Simulation summary

LDA predicts that monoclinic ordered PbZr0.5Ti0.5O3 (Cm, #8) has a conventional cell volume (20 atoms) of 263.7 Å³. SevenNet-l3i5 (machine-learned potential) predicts that Zn6SnO8 (Fm-3m) has a conventional cell volume of 671.1 Å³, a number of atoms in the cell of 60 and a volume per atom of 11.19 Å³. r²SCAN+U gives cubic Fe2GeO4 (Fd-3m, #227) a conventional cell volume of 600.3 Å³ and a number of formula units Z of 8. SCAN gives rhombohedral TaNb2VN4 (R3m, #160) a conventional cell volume (hexagonal axes) of 248.5 Å³ and a number of formula units Z of 3.